Simulation summary

| compound | space group | method | remark | result | experiment |
|---|---|---|---|---|---|
| RhVO4 (rhodium vanadate) | I41md | HSE06 | - | calculated smallest direct band-gap energy Eg,dir 1.38 eV; calculated energy gap including spin-orbit interaction 1.33 eV | - |
| LiInS2 (lithium thioindate) | Pnnm | HSE06 | - | calculated smallest direct band-gap energy Eg,dir 2.07 eV | LiInS2 (Pna21): band gap = 3.59 eV (298 K) |
| C11H11BrN2O2 | P21 | HSE06 | - | calculated smallest direct band-gap energy Eg,dir 2.44 eV; calculated energy gap including spin-orbit interaction 2.44 eV | - |
| I4KNa2Rb | P2/m | HSE06 | - | calculated smallest direct band-gap energy Eg,dir 4.78 eV; calculated energy gap including spin-orbit interaction 4.43 eV; calculated SOC-corrected minimum direct gap 4.43 eV | - |
| O8PVY2 | I-4m2 | HSE06 | - | calculated smallest direct band-gap energy Eg,dir 4.67 eV; calculated energy gap including spin-orbit interaction 4.67 eV | - |
| Rb6Si10O23 | P-62m | HSE06 | - | calculated smallest direct band-gap energy Eg,dir 5.94 eV; calculated energy gap including spin-orbit interaction 5.76 eV | - |
| Cl3FeK | Pnma | HSE06 | - | calculated smallest direct band-gap energy Eg,dir 3.96 eV | - |
| Ge3O9TaTl | P-6c2 | HSE06 | - | calculated smallest direct band-gap energy Eg,dir 5.36 eV; calculated energy gap including spin-orbit interaction 5.25 eV; calculated SOC-corrected minimum direct gap 5.28 eV | - |
| C4H2OS4 | P21/c | HSE06 | - | calculated smallest direct band-gap energy Eg,dir 3.39 eV; calculated energy gap including spin-orbit interaction 3.34 eV | - |
| CaLi4P2 | R-3m | HSE06 | - | calculated smallest direct band-gap energy Eg,dir 2.79 eV | - |
| ErCl3 (erbium chloride) | C2/m | PBE+D3 | 4f levels left out | calculated smallest direct band-gap energy Eg,dir 4.83 eV | - |
| C2CoO6Sr | P-1 | r²SCAN+U | - | calculated smallest direct band-gap energy Eg,dir 3.63 eV | - |
| N2Pm4S3 | C2/m | HSE06 | 4f levels left out | calculated smallest direct band-gap energy Eg,dir 2.13 eV | - |
| MgHgSe2 | P1 | HSE06 | - | calculated smallest direct band-gap energy Eg,dir 1.75 eV; calculated energy gap including spin-orbit interaction 1.68 eV; calculated SOC-corrected minimum direct gap 1.68 eV | - |
| Hg3MoTe2F6 | C2/m | HSE06 | - | calculated smallest direct band-gap energy Eg,dir 1.99 eV | - |
| C8H6Cu2I2N2 | P21/c | HSE06 | - | calculated smallest direct band-gap energy Eg,dir 1.79 eV; calculated energy gap including spin-orbit interaction 1.68 eV; calculated SOC-corrected minimum direct gap 1.68 eV | - |
| CuNaTe | P4/nmm | HSE06 | - | calculated smallest direct band-gap energy Eg,dir 1.68 eV; calculated energy gap including spin-orbit interaction 1.46 eV; calculated SOC-corrected minimum direct gap 1.46 eV | - |
| KNaO | P4/nmm | HSE06 | - | calculated smallest direct band-gap energy Eg,dir 3.94 eV; calculated energy gap including spin-orbit interaction 3.83 eV | - |
| CdCl6InNa | P-31c | HSE06 | - | calculated smallest direct band-gap energy Eg,dir 4.94 eV; calculated energy gap including spin-orbit interaction 4.91 eV | - |
| Br4NaPu | C2/m | r²SCAN+rVV10 | - | calculated smallest direct band-gap energy Eg,dir 1.07 eV; calculated energy gap including spin-orbit interaction 0.86 eV | - |
| Be2Si2BAs5 | I-42d | HSE06 | - | calculated smallest direct band-gap energy Eg,dir 1.48 eV; calculated energy gap including spin-orbit interaction 1.38 eV | - |
| CaLi2S4Si | I-42m | r2SCAN | - | calculated smallest direct band-gap energy Eg,dir 3.08 eV | - |
| MnAlSi | I4mm | r2SCAN | - | calculated smallest direct band-gap energy Eg,dir 1.13 eV | - |
| CdCuH6Ir | C2 | HSE06 | - | calculated smallest direct band-gap energy Eg,dir 2.96 eV; calculated energy gap including spin-orbit interaction 1.80 eV; calculated SOC-corrected minimum direct gap 2.82 eV | - |